DFT results

## monoclinic Al2VO5 (C2/c, No. 15)
r2SCANh results
total spin moment: 0.00 μB per formula unit

## B20 CrSi
AM05 results
total magnetic moment: 0.00 μB per formula unit

## tetragonal TaMn4Al3 (P4/mmm, No. 123)
HSE06 results
remark: another spin order may be lower
total spin moment: 12.45 μB per formula unit

## elpasolite-type (NH4)2NaFeF6
r2SCAN results
magnetic moment: 0.00 μB/formula unit

## hexagonal In8Ga6O21 (P6_3/m, No. 176)
r2SCAN results
net magnetic moment: 0.00 μB per formula unit

## cubic Ba2BiZnO6 (Fm-3m, No. 225)
r2SCAN results
total magnetic moment: 0.98 μB/formula unit

## tetragonal Sr2RuO2S2 (I4/mmm, No. 139)
PBE results
remark: another spin order may be lower
net magnetic moment: 1.92 μB/formula unit

## BaCdSiTe4 (I222)
r2SCAN+rVV10 results
total spin moment: 0.00 μB/formula unit

## cubic Ta2ReOs (Fm-3m, No. 225)
r2SCAN results
total magnetic moment per formula unit: 0.00 μB

## tetragonal PbFe2S4 (I4/m, No. 87)
LDA+U results
net moment: 0.00 μB per formula unit

## rhombohedral PbSnTe2 (R-3m, No. 166)
r2SCAN+rVV10 results
total magnetic moment: 0.00 μB per formula unit

## orthorhombic NbV6W (Amm2, No. 38)
r2SCAN results
net moment: 0.00 μB/formula unit